Simulation summary

Compound, Symmetry, Functional, Highest polar longitudinal frequency [cm-1]
Sr4OF6, P42/nmc, r²SCAN, 461
AgFe2F8, "C2/m, monoclinic", r2SCAN+U and HSE06, 663